First-principles data

1. In4AlP5 in Imm2: DFT-PBEsol effective mass of electrons 0.08 mₑ
2. MnGeOSe in P4/nmm: r2SCAN+rVV10 effective mass of electrons 0.98 mₑ
3. KIn2F7 in Cmmm, #65: MS-PBEl effective mass of electrons 0.49 mₑ
4. Al5NAs4 in R3m: DFT-HSE06 effective mass of electrons 0.15 mₑ
5. Ag2CdSiS3Se in Cm, #8: r2SCAN+rVV10 effective mass of electrons 0.19 mₑ
6. KRaAmWO6 in F-43m, #216: DFT-r2SCAN effective mass of electrons 3.30 mₑ
7. LiHfIrSi in F-43m, #216: mTASK effective mass of electrons 0.44 mₑ
8. MgCd3Se3Te in Amm2, #38, lattice parameters set to MgZn3Se3Te values: HSEsol (remark: doubtful: a control may not isolate what it is meant to, or may not be quite as described) effective mass of electrons 0.15 mₑ
9. Ba2CaSbBr2Cl in P4/mmm, #123: MS1 effective mass of electrons 0.46 mₑ
10. Cs2ZnClI3 in Immm: DFT-PBEsol effective mass of electrons 0.46 mₑ
11. Hf2ZrSiO8 in Cmm2, #35: DFT-r2SCAN effective mass of electrons 0.83 mₑ
12. C5H12Te4 in I-4: v2-sregTM effective mass of electrons 1.06 mₑ
13. Mn2Nb3VO12 in Pc, #7: r2SCAN+U effective mass of electrons 9.80 mₑ
14. SrNdCuS3 in Pnma: DFT-r2SCAN effective mass of electrons 0.65 mₑ
15. InAsO4 in Cmcm: DFT-PBEsol effective mass of electrons 0.28 mₑ
16. CeCl6F2 in P-1, #2: r2SCAN+rVV10 effective mass of electrons 33.00 mₑ
17. LiTlGeF6 in P312, #149: DFT-r2SCAN effective mass of electrons 0.88 mₑ
18. NbVO5 in P2_1/m, #11: r2SCAN+D3(BJ) (remark: doubtful) effective mass of electrons 1.23 mₑ
19. Pb5Bi17O23(PO4)5 in Cm, #8: DFT-r2SCAN effective mass of electrons 0.54 mₑ
20. PbSi6C7 in R3m, #160: TASK effective mass of electrons 0.37 mₑ
21. BaSrIn2Cl6 in R3, #146: r2SCAN+rVV10 effective mass of electrons 1.30 mₑ
22. CsPbHoBr6 in P312, #149: r2SCAN+rVV10 effective mass of electrons 1.60 mₑ
23. Rb2PtAs2S6 in P-3, #147: r2SCAN+rVV10 effective mass of electrons 1.10 mₑ
24. Cu2SiTe2Se in Cmc2_1, #36: DFT-r2SCAN effective mass of electrons 0.50 mₑ
25. alpha-quartz GeO2 in P3121, -1% uniaxial strain along [0001]: AM05 effective mass of electrons 0.43 mₑ
26. Cs2LiMnS4 in Fddd, #70: r2SCAN+rVV10 effective mass of electrons 4.80 mₑ
27. La2Nd2O4Se3 in Amm2, #38: DFT-r2SCAN effective mass of electrons 0.26 mₑ
28. Mg(HF)2(AsF6)2 in P-1, #2: r2SCAN+rVV10 effective mass of electrons 0.97 mₑ
29. Ba2SrCaP2O in Cmcm, #63: AM05 effective mass of electrons 0.20 mₑ
30. Pb3HgSnS5 in R3m: DFT-PBEsol (remark: doubtful: the gap is so narrow that the bands may be inverted) effective mass of electrons 0.15 mₑ
31. AgHfO(AsO4) in C2/c, #15: DFT-r2SCAN effective mass of electrons 0.46 mₑ
32. SrAuH3 in R3m, #160: DFT-r2SCAN effective mass of electrons 0.33 mₑ